| formula | space group | system | theory | remark | result |
|---|---|---|---|---|---|
| RbOH·H2O | Cmc21 | - | DFT-r2SCAN | without LO-TO splitting | maximum zone-center phonon frequency (no LO-TO splitting) 3704 cm⁻¹ |
| Ba3Ga3TaSi2O14 | P321 | at 600 K | DFT-r2SCAN | - | κph 1.7 W m⁻¹ K⁻¹; lattice thermal conductivity without isotope scattering 1.7 W m⁻¹ K⁻¹; κph with boundary scattering for 100 nm grains 1.4 W m⁻¹ K⁻¹; lattice thermal diffusivity 0.64 mm²/s; CV 2.64 MJ/(m³ K); specific-heat-weighted anharmonic phonon linewidth in percent of frequency 5.3 |
| Zr3Co2Al5 | P4/mbm, tetragonal | - | DFT-r2SCAN | - | B0 136 GPa |
| Li2SrSiO4 | P3121 | (10-14) surface | r2SCAN+rVV10 | - | surface ionization energy (IE) calculated with a semilocal XC functional 6.13 eV; surface electron affinity at the semilocal level 0.82 eV |
| Zr4RuPd | Cmmm, orthorhombic | - | DFT-r2SCAN | - | real permittivity ε′ at 633 nm -1.6; absorptive part ε2 of the complex permittivity for 633 nm light 28 |
| Ca5TeSe4 | I4/m | (310) surface, ending in Ca over Ca3TeSe4 | r2SCAN+rVV10 | - | mean of the two principal surface stresses (tension positive) 1.0 N/m |
| SrHgSn | P63mc, hexagonal | uniaxial [0001] strain of -2% | DFT-r2SCAN | - | lowest q = 0 optical phonon frequency ν_opt (minus sign if imaginary) 48.98 cm⁻¹ |
| YSnBi2 | P4/mmm, tetragonal | - | r2SCAN+rVV10 | - | electric field gradient Vzz at Y -2.81 ×10²¹ V/m²; yttrium electric field gradient (EFG) asymmetry parameter 0.00; electric field gradient Vzz at Sn -40.0 ×10²¹ V/m²; tin electric field gradient (EFG) asymmetry parameter 0.00; electric field gradient Vzz at Bi 40.3 ×10²¹ V/m²; bismuth electric field gradient (EFG) asymmetry parameter 0.00 |
| T2-MgAl2C2 | P-3m1, trigonal | vacancy on the carbon sublattice | r2SCAN+rVV10, against HSE06's band edges | - | donor energy level below the bottom of the conduction band 0.63 eV; energy of the defect's acceptor level (E_VBM = 0) 2.16 eV; depth of the defect's deepest level from the nearer band edge 0.79 eV |
| BaCuInF7 | C2/c, monoclinic | - | DFT-r2SCAN | - | vibrational free energy at 50 K 45 meV/atom; vibrational free energy at 100 K 41 meV/atom; vibrational free energy at 200 K 26 meV/atom; vibrational free energy at 298 K 1 meV/atom; vibrational free energy at 600 K -115 meV/atom; vibrational free energy at 1000 K -327 meV/atom |
| amorphous Sn0.54Ga0.23In0.14Zn0.09O1.725 | - | - | r2SCAN+rVV10 | a learned potential made the glass | Cahill-Watson-Pohl minimum thermal conductivity at T = 300 K 0.99 W m⁻¹ K⁻¹; high-T Cahill-Watson-Pohl minimum thermal conductivity 1.1 W m⁻¹ K⁻¹; longitudinal speed of sound 5.40 km/s; transverse acoustic velocity 2.75 km/s |
| C10H7Br2NO2 | P-1, triclinic | - | r2SCAN+rVV10 | - | elastic modulus c45 0.8 GPa; elastic modulus c46 -0.1 GPa; elastic modulus c56 2.0 GPa |
| Fe3Al2Si4 | Cmcm, orthorhombic | - | DFT-r2SCAN | - | bulk resistivity at room temperature 18.0 micro-ohm cm |
| zircon-type SmCrO4 | - | - | DFT-r2SCAN | 4f moments left out; the magnetic order is undecided | net spin moment 0.17 μB/atom |
| LiRaGaF6 | P312, trigonal | - | DFT-r2SCAN | - | minimum Ga–F interatomic distance 1.90 Å; minimum Li–F interatomic distance 2.03 Å; minimum Ra–F interatomic distance 2.69 Å |
| SrZn2InGa (100) surface | I4mm, tetragonal | 6.6 Å thick layer | r2SCAN+SOC | doubtful | density of states within about 0.2 eV of the Fermi energy 0.446 states/eV per atom |
| AgCuZnSiTe4 | I-4, tetragonal | - | r2SCAN+rVV10 | - | electron mass m* in the basal (ab) plane 0.16 m_e; effective mass of electrons along the crystallographic c axis 0.22 m_e |
| La8RuAu2 | C2/m, monoclinic | - | DFT-r2SCAN | - | per-atom electron population of the occupied La(5d) states 2.3; centroid of the occupied La 5d PDOS (EF = 0) -1.28 eV; per-atom electron population of the occupied La(4f) states 0.1; centroid of the occupied La 4f PDOS (EF = 0) -1.29 eV; per-atom electron population of the occupied Ru(4d) states 7.3; centroid of the occupied Ru 4d PDOS (EF = 0) -2.16 eV |
| C15H11N3O6 | P-1, triclinic | - | r2SCAN+rVV10 shifted to the HSE06 gap | - | refractive index extrapolated to infinite wavelength 1.78; electronic contribution to the dielectric constant 3.17; index of refraction at 589 nm 1.83; long-wavelength birefringence 0.353; birefringence at 589 nm 0.398; V-number 20 |
| Ba3CaN2O | P4/mmm | - | DFT-HSE06 | - | mean atomic volume 24.5 A^3/atom |
| Mg3Zn2Ga3 | Cmcm | - | DFT-r2SCAN | - | λ at the reflectance dip 650 nm; reflectivity at the bottom of the spectral dip 67 % |
| 4H-SiC (0001) contacted by TaS2 | - | - | DFT-r2SCAN | - | specific interfacial energy 1.47 J m⁻² |
| Y2CuAs2 | - | (11-20)-oriented film, thickness t ≈ 8 Å (ordered-cell indices), Li substitution at the outermost Cu sites | N12 | - | density of states within about 0.2 eV of the Fermi energy 0.518 states/eV per atom |
| Ca5GeSe6 | C2/m, monoclinic | - | DFT-HSE06 | - | calculated band gap Eg 2.92 eV |